Calculations on GeHf₂O₆ (space group C222, No. 21) with PET-OMat-S (machine-learned potential) yield a unit cell volume of 399.6 Å³ and a number of formula units Z of 2.
With GGA-PBEsol, we obtain for Rb2MgCdF6 (space group Fm-3m) a unit cell volume of 604.5 Å³ and a number of atoms in the cell of 40.
Calculations on Ge₂Nb₂O₇ (space group C2/m, No. 12) with GGA-PBEsol yield a unit cell volume (Z = 2) of 275.7 Å³ and a volume per atom of 12.53 Å³.
Calculations on MgZr₂Au₃ (space group P4/mmm, No. 123) with r²SCAN yield a unit cell volume of 113.2 Å³ and a number of atoms in the cell of 6.
Calculations on HfTaNbC₃ (space group P4mm, No. 99) with r²SCAN yield a unit cell volume (Z = 2) of 139.0 Å³.
Calculations on Zr₂Al (space group I4/mcm, No. 140) with GGA-PBE yield a unit cell volume of 252.3 Å³ and a number of formula units Z of 4.
With PET-MAD-S 1.6 (machine-learned potential), we obtain for ZrHfGe₂Si₂ (space group C2, No. 5) a unit cell volume of 205.9 Å³ and a number of atoms in the cell of 12.
With MACE-MPA-0 (machine-learned potential), we obtain for HgZrCO (space group P3m1, No. 156) a unit cell volume (Z = 1) of 68.89 Å³.
Calculations on AgInSeSO₈ (space group Cm, No. 8) with MACE-MPA-0 (machine-learned potential) yield a unit cell volume (Z = 2) of 371.1 Å³.
Calculations on Ca₂AgAl₇ (space group P-4m2, No. 115) with PET-MAD-S 1.6 (machine-learned potential) yield a unit cell volume (Z = 1) of 208.3 Å³.
With GGA-PBE, we obtain for AgCuCoSn (space group Pmm2, No. 25) a unit cell volume (8 atoms) of 125.4 Å³.
With r²SCAN+SOC, we obtain for Nb₄VC₂N₃ (space group P-6m2, No. 187) a unit cell volume of 106.8 Å³ and a number of formula units Z of 1.
With MACE-MPA-0 (machine-learned potential), we obtain for Ti3Ru5 (space group Cmmm) a unit cell volume of 229.9 Å³ and a number of atoms in the cell of 16.
With GGA-PBEsol, we obtain for Y₈Al (space group I4/mmm, No. 139) a unit cell volume (Z = 2) of 519.5 Å³.
With GGA-PBEsol, we obtain for Mg₂Si₂P₃Sb (space group C2, No. 5) a unit cell volume of 361.9 Å³ and a number of atoms in the cell of 16.
Calculations on InSb₃S₆ (space group Cmc2₁, No. 36) with HSE06+D3 yield a unit cell volume of 973.6 Å³ and a number of formula units Z of 4.
Calculations on Ca₂BiCl (space group R-3m, No. 166) with optB88-vdW yield a unit cell volume (hexagonal axes, 12 atoms) of 371.5 Å³.
With HSE, we obtain for NbHf₂SiC₄ (space group P3m1, No. 156) a unit cell volume of 112.1 Å³, a number of atoms in the cell of 8 and a volume per atom of 14.01 Å³.
Calculations on ZrSn2S2Se4 (space group C2/m) with r²SCAN+D3(BJ) yield a unit cell volume of 453.9 Å³ and a number of formula units Z of 2.
Calculations on Ag₂SiSSe₂ (space group Cmc2₁, No. 36) with HSE yield a unit cell volume of 568.0 Å³ and a number of atoms in the cell of 24.
With r²SCAN+rVV10, we obtain for In₃Ta₃O₆(BO₃)₂ (space group P-62m, No. 189) a unit cell volume of 265.4 Å³, a number of formula units Z of 1 and a volume per atom of 13.27 Å³.
Calculations on K₂MgHf₂Te₆ (space group C2/m, No. 12) with r²SCAN+rVV10 yield a unit cell volume of 746.2 Å³ and a number of formula units Z of 2.
Calculations on CsRbSn₂Br₆ (space group P4/mmm, No. 123) with GGA-PBE yield a unit cell volume of 409.9 Å³ and a number of formula units Z of 1.
With HSEsol, we obtain for BaSrI4 (space group P2/m) a unit cell volume of 297.5 Å³ and a number of atoms in the cell of 6.